When RbOH·H2O (space group Cmc21) is calculated with r²SCAN, the upper bound on the polarization switching barrier is 125 meV atom⁻¹, the polar double-well depth (upper bound) is 125 meV atom⁻¹, the upper limit of the intrinsic coercive field is 132 MV/cm and the nonpolar reference energy per atom above the polar state is 125 meV atom⁻¹.
We ran r²SCAN on Cu2SiSe2S (space group #36) and found that its upper bound on the polarization switching barrier is 184 meV atom⁻¹, its polar double-well depth (upper bound) is 184 meV atom⁻¹, its upper limit of the intrinsic coercive field is 37.3 MV/cm and its nonpolar reference energy per atom above the polar state is 184 meV atom⁻¹.
When Mg2SnVO6 (space group P1) is calculated with r2SCAN+U, the upper bound on the polarization switching barrier is 99.4 meV atom⁻¹.
We ran r²SCAN on Ho3GaO6 (space group #36) (remark: 4f levels left out) and found that its upper bound on the polarization switching barrier is 220 meV atom⁻¹, its polar double-well depth (upper bound) is 220 meV atom⁻¹, its upper limit of the intrinsic coercive field is 199 MV/cm and its nonpolar reference energy per atom above the polar state is 220 meV atom⁻¹.